Simulation summary

At the DFT-r2SCAN level, a neutral vacant Mn site (VMn) in Mn-Fe compound MnFe3 [P6_3/mmc] (Mn-rich) (remark: Another defect let the crystal relax to a form that is 8 meV per atom lower, so the crystal may be unstable, though in a metal so small a gain may come from the sampling of k-points) shows a unrelaxed formation energy of 1.93 eV.